Calculated properties

## BaPdTe (space group P-6m2)
AM05+SOC results
conventional cell volume (3 atoms): 85.15 Å³

## cubic MoBaO₃
r2SCAN meta-GGA results
conventional cell volume (5 atoms): 66.04 Å³

## sulvanite NbCu₃Se₄ (space group P-43m, no. 215)
r2SCAN-L results
conventional cell volume: 182.8 Å³
number of formula units Z: 1
volume per atom: 22.85 Å³

## W (space group Im-3m)
AM05 results
conventional cell volume: 31.28 Å³
number of atoms in the cell: 2